DFT results

| Formula | Space group | Functional | Remark | Result |
|---|---|---|---|---|
| AgCuPdSn | F-43m, #216 | r²SCAN+rVV10 | - | cell volume V (Z = 4) 256.6 Å³; volume per atom 16.04 Å³ |
| MnNbS8Ta2 | Pmm2, #25 | r²SCAN+rVV10 | - | cell volume (Z = 1) 229.4 Å³ |
| C7H8AgN5O3 | P-1 | r²SCAN+rVV10 | - | conventional cell volume 445.0 Å³; number of atoms in the cell 48 |
| bismuth ferrite | R3c, #161 | DFT-PBEsol | not the ground state | cell volume (hexagonal axes) 345.5 Å³; number of formula units Z 6 |
| BaFe2S3 | Amm2, #38 | r²SCAN+rVV10 | - | cell volume 525.6 Å³; number of atoms in the cell 24 |
| Cl4FeLi | Cmmm, #65 | PBE0 | - | volume of the unit cell (Z = 2) 271.6 Å³; volume per atom 22.63 Å³ |
| AgW2O6 | Fm-3m | DFT-PBEsol | - | conventional cell volume 456.5 Å³; number of atoms in the cell 36 |
| F32MgNi3Y8 | C2/m, #12 | r²SCAN+U | - | cell volume (Z = 2) 1141 Å³ |
| Ge2Nb2Ta | P4/mbm, #127 | PET-OMAD-S (machine-learned potential) | - | unit-cell volume (Z = 2) 162.8 Å³; volume per atom 16.28 Å³ |
| IrSrZn3 | C2/m, #12 | DFT-r2SCAN | - | cell volume (Z = 4) 392.8 Å³; volume per atom 19.64 Å³ |
| Zr6GaSi | Pm-3 | PET-OMat-S (machine-learned potential) | - | unit cell volume (8 atoms) 163.7 Å³ |
| molybdenum trioxide | R3, #146 | r²SCAN+U | - | unit-cell volume (hexagonal axes) 828.0 Å³; number of formula units Z 12 |
| Cl4F4Ge2Sn | C2/m, #12 | rev-vdW-DF2 | - | volume of the conventional unit cell 478.8 Å³; number of formula units Z 2 |
| MnFe3 | Pm-3m | DFT-r2SCAN | - | unit cell volume 51.19 Å³; number of atoms in the cell 4; volume per atom 12.80 Å³ |
| As2O6Pb | P-31m, #162 | PET-OMAD-S (machine-learned potential) | - | volume of the conventional unit cell 116.7 Å³; number of formula units Z 1 |
| Ge2SeTe | Pmc21, #26 | optB86b-vdW | - | conventional cell volume 205.3 Å³; number of atoms in the cell 8 |
| As4HfNi3PdTi2 | Pm, #6 | DFT-r2SCAN | - | unit cell volume (11 atoms) 171.0 Å³; volume per atom 15.54 Å³ |
| C5GeSi6 | Pmm2, #25 | DFT-PBEsol | - | unit-cell volume (12 atoms) 139.6 Å³ |
| BPd2 | Pnnm, #58 | MACE-MPA-0 (machine-learned potential) | - | volume of the conventional unit cell (Z = 2) 78.62 Å³ |
| Ti6C3N2 | C2/m | DFT-r2SCAN | - | volume of the unit cell (22 atoms) 237.9 Å³; volume per atom 10.82 Å³ |
| As2CsMg4P | P4/mmm, #123 | DFT-HSE06 | - | volume of the conventional unit cell (8 atoms) 211.4 Å³; volume per atom 26.42 Å³ |
| Co2Cu2GaInTi2 | P-4m2, #115 | DFT-PBEsol | - | unit cell volume 106.3 Å³; number of formula units Z 1 |
| palladium | - | WC | - | unit-cell volume 58.69 Å³; number of atoms in the cell 4 |
| Pt2Si3 | P-3m1 | DFT-PBE | - | unit-cell volume 81.41 Å³; number of atoms in the cell 5 |